Simulation summary

HSE06 gives MoNb₇ [I4/mmm, no. 139] a density of states within about 0.2 eV of the Fermi level of 1.015 states/eV per atom, an elastic constant C13 of 146.8 GPa and an elastic constant C33 of 288.2 GPa. HSE06 gives AgHfPdZn [F4̄3m, no. 216] a density of states within about 0.2 eV of the Fermi level of 0.522 states/eV per atom, a mean Fermi velocity of 5.884 10⁵ m/s, a shear modulus (Hill average) of 25.54 GPa, a Young's modulus (Hill average) of 72.09 GPa, an elastic constant C11 of 150.6 GPa and an elastic constant C12 of 127.9 GPa. BEEF-vdW predicts that purple gold (Al₂Au) (-2% biaxial strain in the (111) plane) has a density of states within about 0.2 eV of the Fermi level of 0.301 states/eV per atom, a mean Fermi velocity of 10.63 10⁵ m/s, an energy relative to the unstrained cell of 6.607 meV/atom and a mean in-plane stress, positive in tension of -3.196 GPa. r2SCAN+rVV10 predicts that ClI₅V₂ [Amm2, no. 38] has a density of states within about 0.2 eV of the Fermi level of 0.605 states/eV per atom, a spin polarisation near the Fermi level of 99.82 % and a largest spin moment on one atom of 2.027 μB. PBEsol predicts that BiLu₂O₂PPd₂ [P4mm, no. 99] (on the lattice of La2Pd2PBiO2) has a density of states within about 0.2 eV of the Fermi level of 0.613 states/eV per atom. HSE06 gives Cu₃Ti [Fm3̄m, no. 225] a density of states within about 0.2 eV of the Fermi level of 0.613 states/eV per atom and a mean Fermi velocity of 4.224 10⁵ m/s. r2SCAN predicts that AuBa₂Cu [Amm2, no. 38] (on the lattice of Ca2AuCu) has a density of states within about 0.2 eV of the Fermi level of 0.810 states/eV per atom, a mean Fermi velocity of 4.131 10⁵ m/s, a Drude plasma energy (mean over directions) of 4.408 eV and a resistivity times mean free path, ρλ (mean over directions) of 12.60 10⁻¹⁶ Ω m². PBEsol predicts that Ta₃Zr₅ [P4/mmm, no. 123] has a density of states within about 0.2 eV of the Fermi level of 1.657 states/eV per atom. HSE06 predicts that the (110) surface of TiTaIr2 [P4/mmm] (6.1 Å film) has a density of states within about 0.2 eV of the Fermi level of 0.640 states/eV per atom. r2SCAN gives InGa3PBi3 [Pmm2] a density of states within about 0.2 eV of the Fermi level of 0.081 states/eV per atom. r2SCAN predicts that AgAl₅Co [R3m, no. 160] (remark: doubtful: two programs disagree under PBEsol) has a density of states within about 0.2 eV of the Fermi level of 0.378 states/eV per atom and a largest spin moment on one atom of 1.060 μB. PBEsol predicts that Ga₂LaMgNi₂ [P3̄m1, no. 164] has a density of states within about 0.2 eV of the Fermi level of 0.619 states/eV per atom, a shear modulus (Hill average) of 39.85 GPa, a Young's modulus (Hill average) of 104.4 GPa, an elastic constant C11 of 172.8 GPa, an elastic constant C12 of 64.37 GPa and an elastic constant C13 of 54.82 GPa.